Calculated properties

When HfSe(001) (No. 129) is calculated with r2SCAN+D4, the specific surface energy is 0.27 J/m^2.
We ran r2SCAN+U on melilite-type CoGe2O7Sr2(100) (half a layer of CoO termination above O) and found that its specific surface energy is 1.20 J/m^2.
When LiNi2O4(110) (No. 74) is calculated with r²SCAN (remark: may be polar), the specific surface energy is 1.18 J/m^2.
We ran r²SCAN on the (20-1) face of bismuth tungstate (Bi2WO6) (No. 12) (O termination above O and Bi) and found that its specific surface energy is 0.54 J/m^2.
When CaGa3LaS7(120) (No. 35) is calculated with r2SCAN+rVV10, the specific surface energy is 0.77 J/m^2.
When Al5LiSb4Te2(50-2) (No. 5) is calculated with r²SCAN, the specific surface energy is 0.52 J/m^2.
When As2CdMgZn(103) (No. 142) is calculated with r²SCAN, the specific surface energy is 0.61 J/m^2.
When AgNa23O36Si12(2-10) (No. 1) is calculated with r²SCAN (remark: may be polar), the specific surface energy is 0.61 J/m^2.